Calculated properties

At the r2SCAN meta-GGA level, Sr9Sn3N2 (P-3m1) shows an electron population outside the atomic regions per formula unit of 0.41.

According to r2SCAN meta-GGA, La12Co6Ni (Im-3) has an electron population outside the atomic regions per formula unit of 0.55.

According to r2SCAN meta-GGA, cubic Sc12Cu6Ga (Im-3, no. 204) has an electron population outside the atomic regions per formula unit of 1.04.

According to r2SCAN meta-GGA, cubic Sc4IrAl (F-43m, no. 216) has an electron population outside the atomic regions per formula unit of 0.11.

According to r2SCAN meta-GGA, cubic Tm6Mn23 (Fm-3m, no. 225) has an electron population outside the atomic regions per formula unit of 0.04.

According to r2SCAN meta-GGA, tetragonal CaY2Ge2 (P4/mbm, no. 127) has an electron population outside the atomic regions per formula unit of 0.29.